Computed values

lanthanum indium nitride (La₇In₃N₂) (space group Cmmm); r2SCAN+rVV10; unit cell volume (24 atoms) 652.6 Å³
intermetallic PdSn₄ (space group Ccce); MS1; unit cell volume (Z = 4) 473.1 Å³; volume per atom 23.66 Å³
intermetallic CrIr₂ (space group I4/mmm); rSCAN; unit cell volume 80.03 Å³; number of formula units Z 2
vanadium oxide (V₂O₅) (space group P4mm); HSE06; unit cell volume (14 atoms) 196.7 Å³; volume per atom 14.05 Å³